Q: What does r2SCAN give for monoclinic In2Ga6As6BiP (space group Pm, no. 6)?
A: The density of states within about 0.4 eV of the Fermi level is 0.049 states/eV per atom and the energy of mixing from InGa3As3P and InGa3As3Bi in the R3m structure is 11.87 meV/atom.

Q: What does r²SCAN+rVV10 give for a neutral nickel-on-silicon antisite defect in tetragonal Hf2NiSi2 (space group P4/mbm, no. 127) (30-atom supercell)?
A: The density of states within about 0.4 eV of the Fermi level is 0.377 states/eV per atom.

Q: What does HSE03 give for a neutral vacant tellurium site (site 2 of 8) in triclinic WTiMo2Te8 (space group P1, no. 1) (24-atom supercell)?
A: The density of states within about 0.4 eV of the Fermi level is 0.144 states/eV per atom.

Q: What does rev-vdW-DF2 give for trigonal Ta5TiCN5 (space group P3m1, no. 156)?
A: The density of states within about 0.4 eV of the Fermi level is 0.423 states/eV per atom.